First-principles data

HSEsol gives IrZnIn2 in P63/mmc an average volume per atom of 17.9 Å³/atom.
PET-OMat-S (machine-learned potential) predicts that LiZnSBr in P3m1 has an average volume per atom of 22.4 Å³/atom.